Computed values

W₂PdPt₈ in #12 by r2SCAN → absorption of a small sphere in water (400 to 700 nm) 10 μm²/μm³, absorption of a small sphere in water (700 to 1350 nm) 2.7 μm²/μm³
Y₆Bi₃As₂Te in #12 by r2SCAN+rVV10 → absorption of a small sphere in water (400 to 700 nm) 10 μm²/μm³, absorption of a small sphere in water (700 to 1350 nm) 4.1 μm²/μm³
CaPt4Au in F-43m by r2SCAN → absorption of a small sphere in water (400 to 700 nm) 17 μm²/μm³, absorption of a small sphere in water (700 to 1350 nm) 4.5 μm²/μm³
SmAgPb in #186 by r2SCAN → absorption of a small sphere in water (400 to 700 nm) 12 μm²/μm³, absorption of a small sphere in water (700 to 1350 nm) 2.8 μm²/μm³